Compound  Space group  Theory  Largest linear electro-optic coefficient [pm/V]  Maximum n³r [pm/V]  max. EO figure of merit n³r/ε_r (ε_r parallel to the field) [pm/V]
monoclinic BaW₂TeO₉  P2₁, #4  DFT-r2SCAN  5.83  46.4  2.21
trigonal LaSnSbO₆  P312, #149  DFT-r2SCAN  0.56  4.09  0.29
triclinic TeSe  P1, #1  r2SCAN and r2SCAN+rVV10  17.7  1099  47.4
tetragonal Nb₂FePdSn₂  I-42d, #122  DFT-r2SCAN  3.10  377  9.23